| compound | space group | theory | result |
|---|---|---|---|
| AcCuSO₆ | P312 | PBEsol | unit cell volume (Z = 1) 108.9 Å³; volume per atom 12.10 Å³ |
| Sr₆N₃H₂Br | P3̄m1 | r2SCANh | unit cell volume (Z = 1) 255.7 Å³ |
| Cu₅Ge₂S₇ | C2 | PBE | unit cell volume (28 atoms) 522.2 Å³ |
| In₂Ga₂AlAs₂Sb₃ | Cm | r²SCAN | unit cell volume 572.3 Å³; number of formula units Z 2; volume per atom 28.62 Å³ |
| CaSn₄Te₅ | C2/m | r²SCAN | unit cell volume (Z = 2) 652.8 Å³ |
| ZnAs | P1̄ | r²SCAN | unit cell volume 83.19 Å³; number of formula units Z 2 |
| Li₂SiTe₃ | Cmc2₁ | HSE06 | unit cell volume 714.5 Å³; number of formula units Z 4; volume per atom 29.77 Å³ |
| Al2Te3 | Imm2 | r²SCAN | unit cell volume (Z = 2) 327.2 Å³; volume per atom 32.72 Å³ |